Simulation summary

At the r2SCAN meta-GGA level, Ni2 Zn20 Zr1 [Fd$\bar{3}$m] shows a Ni–Zn nearest-neighbor distance of 2.43 Å, a shortest Zn–Zn bond length of 2.52 Å and a Zr–Zn nearest-neighbor distance of 2.97 Å. According to r2SCAN meta-GGA, Ce2 Cu4 La1 Si4 [Immm] has a Cu–Si nearest-neighbor distance of 2.34 Å, a Ce–Cu nearest-neighbor distance of 3.10 Å and a La–Cu nearest-neighbor distance of 3.14 Å. According to r2SCAN meta-GGA, Ir1 O6 Pb2 Tl2 [P$\bar{1}$] has an Ir–O nearest-neighbor distance of 1.92 Å, a Pb–O nearest-neighbor distance of 2.30 Å and a Tl–O nearest-neighbor distance of 2.40 Å. According to r2SCAN+U, βI-lithium cobalt silicate has a Si–O nearest-neighbor distance of 1.64 Å, a Li–O nearest-neighbor distance of 1.92 Å and a Co–O nearest-neighbor distance of 1.97 Å. At the r2SCAN+rVV10 level, Fr2 H3 Li1 [Cmcm] shows a Li–H nearest-neighbor distance of 1.91 Å and a Fr–H nearest-neighbor distance of 3.08 Å. At the r2SCAN meta-GGA level, SrMgAuGa2 [Imm2] shows an Au–Ga nearest-neighbor distance of 2.59 Å, a shortest Ga–Ga bond length of 2.65 Å, a Mg–Au nearest-neighbor distance of 2.67 Å and a Sr–Au nearest-neighbor distance of 3.36 Å. At the r2SCAN+rVV10 level, La3 S1 Te2 [C2/m] shows a La–S nearest-neighbor distance of 2.95 Å and a La–Te nearest-neighbor distance of 3.13 Å. At the r2SCAN meta-GGA level, Al1 Ba1 Ge1 [P6$_{3}$/mmc] shows an Al–Ge nearest-neighbor distance of 2.51 Å, a Ba–Al nearest-neighbor distance of 3.59 Å and a Ba–Ge nearest-neighbor distance of 3.59 Å. At the r2SCAN meta-GGA level, HfZr4TiSi4 [P4/m] shows a shortest Si–Si bond length of 2.45 Å, a Zr–Si nearest-neighbor distance of 2.73 Å, a Ti–Si nearest-neighbor distance of 2.75 Å and a Hf–Si nearest-neighbor distance of 2.77 Å. According to r2SCAN+rVV10, C$_{10}$H$_{10}$N$_{4}$ [P2$_{1}$2$_{1}$2] has a C–H nearest-neighbor distance of 1.09 Å, a C–N nearest-neighbor distance of 1.33 Å and a shortest C–C bond length of 1.39 Å. According to r2SCAN+rVV10, C12H15Cl2O4P [P21] has a H–O nearest-neighbor distance of 0.99 Å, a C–H nearest-neighbor distance of 1.08 Å, a shortest C–C bond length of 1.39 Å, a C–O nearest-neighbor distance of 1.42 Å, a P–O nearest-neighbor distance of 1.48 Å and a C–Cl nearest-neighbor distance of 1.73 Å. At the r2SCAN+rVV10 level, C$_{8}$H$_{15}$F$_{3}$N$_{4}$O$_{4}$ [P2$_{1}$] shows a H–N nearest-neighbor distance of 1.01 Å, a C–H nearest-neighbor distance of 1.09 Å, a C–O nearest-neighbor distance of 1.25 Å, a C–N nearest-neighbor distance of 1.33 Å and a C–F nearest-neighbor distance of 1.34 Å. According to r2SCAN+rVV10, C$_{6}$H$_{7}$N$_{5}$O$_{4}$S [P$\bar{1}$] has a H–O nearest-neighbor distance of 1.00 Å, a H–N nearest-neighbor distance of 1.03 Å, a C–H nearest-neighbor distance of 1.08 Å, a shortest N–N bond length of 1.31 Å, a C–N nearest-neighbor distance of 1.33 Å and a shortest C–C bond length of 1.38 Å. According to r2SCAN meta-GGA, Hf2 Mn1 Zr1 [P4/mmm] has a Hf–Mn nearest-neighbor distance of 2.91 Å and a shortest Zr–Zr bond length of 3.15 Å. According to r2SCAN meta-GGA, Pr1 Pt1 Si1 [I4$_{1}$md] has a Pt–Si nearest-neighbor distance of 2.43 Å and a Pr–Pt nearest-neighbor distance of 3.16 Å. According to r2SCAN+rVV10, La1 Li3 Te3 [R$\bar{3}$] has a Li–Te nearest-neighbor distance of 2.78 Å and a La–Te nearest-neighbor distance of 3.21 Å. At the r2SCAN meta-GGA level, ordered TiNiCuGa$_{0.5}$Al$_{0.5}$ [P$\bar{4}$m2] shows a Ni–Al nearest-neighbor distance of 2.54 Å, a Ti–Ni nearest-neighbor distance of 2.54 Å, a Ti–Cu nearest-neighbor distance of 2.55 Å and a Cu–Ga nearest-neighbor distance of 2.56 Å. At the r2SCAN meta-GGA level, Au3 La2 Si1 [Fmmm] shows an Au–Si nearest-neighbor distance of 2.48 Å and a La–Au nearest-neighbor distance of 3.24 Å. At the r2SCAN meta-GGA level, LiSr2NH2 [Pnma] shows a Li–N nearest-neighbor distance of 1.92 Å, a Li–H nearest-neighbor distance of 2.02 Å, a Sr–N nearest-neighbor distance of 2.54 Å and a Sr–H nearest-neighbor distance of 2.55 Å. At the r2SCAN meta-GGA level, Hf1 Pd1 Pt1 [I4mm] shows a Hf–Pt nearest-neighbor distance of 2.78 Å and a Pd–Pt nearest-neighbor distance of 2.79 Å. According to r2SCAN+rVV10, Br6 Ca2 Cd1 [C2/m] has a Cd–Br nearest-neighbor distance of 2.79 Å and a Ca–Br nearest-neighbor distance of 2.88 Å. According to r2SCAN+rVV10, CsAgDyCl5 [C2/c] has an Ag–Cl nearest-neighbor distance of 2.59 Å, a Dy–Cl nearest-neighbor distance of 2.62 Å and a Cs–Cl nearest-neighbor distance of 3.39 Å. According to r2SCAN+rVV10, Ba1 Cu1 Pd1 Sr1 [R3m] has a Pd–Cu nearest-neighbor distance of 2.55 Å, a Sr–Cu nearest-neighbor distance of 3.18 Å and a Ba–Pd nearest-neighbor distance of 3.28 Å. At the r2SCAN meta-GGA level, Ag5 Mg1 Sb1 [P4/mmm] shows an Ag–Sb nearest-neighbor distance of 2.89 Å, a shortest Ag–Ag bond length of 2.91 Å and a Mg–Ag nearest-neighbor distance of 2.91 Å.